Calculated properties

According to r2SCAN with HSE06 band edges, oxygen-site carbon (C(O)) in orthorhombic Sc2Mo3O12 (site 8d at 0.17 0.36 0.2) (remark: further charges may be stable) has a trap level Et − Ev (−/2−) of 4.25 eV and a trap depth Ec − Et (−/2−) of 0.90 eV.